Task: estimate the DFT-r2SCAN result for BeAlAsTe [R3m] (temperature: 300, grain: 20).
Answer: largest eigenvalue of κ_lat (r2SCAN, phonon BTE, T = 300 K) 60.72 W/mK, lattice contribution to the thermal conductivity at room temperature (directional average, single isotope per element, r2SCAN + BTE) 65.43 W/mK, fractional four-phonon contribution to the inverse lifetime of heat-carrying phonons at room temperature from Boltzmann transport theory at the r2SCAN level 10.1 %, Λ50 at room temperature (phonon BTE, r2SCAN) 179.7 nm, κ_lat along the a axis at room temperature from the phonon Boltzmann equation in r2SCAN 60.72 W/mK and b-axis lattice thermal conductivity at room temperature from the Boltzmann transport equation with r2SCAN 60.72 W/mK

Q: What does r2SCAN+rVV10 give for RbNaAl2Bi2Sb6 [Pmn21] (temperature: 300)?
A: The largest eigenvalue of κ_lat (r2SCAN, phonon BTE, T = 300 K) is 1.50 W/mK, the lattice contribution to the thermal conductivity at room temperature (directional average, single isotope per element, r2SCAN + BTE) is 0.78 W/mK, the fractional four-phonon contribution to the inverse lifetime of heat-carrying phonons at room temperature from Boltzmann transport theory at the r2SCAN level is 18.5 %, the Λ50 at room temperature (phonon BTE, r2SCAN) is 10.9 nm, the κ_lat along the a axis at room temperature from the phonon Boltzmann equation in r2SCAN is 1.50 W/mK and the b-axis lattice thermal conductivity at room temperature from the Boltzmann transport equation with r2SCAN is 0.41 W/mK.

Task: estimate the DFT-r2SCAN result for Y2ZrO5 [Pnma].
Answer: largest eigenvalue of κ_lat (r2SCAN, phonon BTE, T = 300 K) 7.64 W/mK

Q: What does r2SCAN+rVV10 give for TlLaSe2 [Fd-3m, no. 227] (temperature: 300)?
A: The largest eigenvalue of κ_lat (r2SCAN, phonon BTE, T = 300 K) is 1.16 W/mK, the lattice contribution to the thermal conductivity at room temperature (directional average, single isotope per element, r2SCAN + BTE) is 1.17 W/mK, the fractional four-phonon contribution to the inverse lifetime of heat-carrying phonons at room temperature from Boltzmann transport theory at the r2SCAN level is 12.1 %, the Λ50 at room temperature (phonon BTE, r2SCAN) is 25.1 nm, the κ_lat along the a axis at room temperature from the phonon Boltzmann equation in r2SCAN is 1.16 W/mK and the b-axis lattice thermal conductivity at room temperature from the Boltzmann transport equation with r2SCAN is 1.16 W/mK.

Task: estimate the DFT-r2SCAN result for AlGeO3 [P-31m].
Answer: largest eigenvalue of κ_lat (r2SCAN, phonon BTE, T = 300 K) 50.64 W/mK